First-principles data

- hexagonal Ca₃SnO (P6₃/mmc, #194), temperature: 300: PET-OMat, anharmonic (SCPH), static frequency at 300 K, on a structure that the potential relaxed and DFT didn't static ω(Γ) of the lowest optical branch at T = 300 K (SCPH, MLIP) 66 cm^-1
- LaMgGeH (P4/nmm), temperature: 300: PET-OMat, anharmonic (SCPH), static frequency at 300 K, on a structure that the potential relaxed and DFT didn't static ω(Γ) of the lowest optical branch at T = 300 K (SCPH, MLIP) 95 cm^-1
- CsNaSiF6 (F-43m), temperature: 300: PET-MAD, anharmonic (SCPH), static frequency at 300 K, on a structure that the potential relaxed and DFT didn't static ω(Γ) of the lowest optical branch at T = 300 K (SCPH, MLIP) 112 cm^-1
- CsAlSiO4 (F-43m), temperature: 300: PET-MAD, anharmonic (SCPH), static frequency at 300 K, on a structure that the potential relaxed and DFT didn't static ω(Γ) of the lowest optical branch at T = 300 K (SCPH, MLIP) 111 cm^-1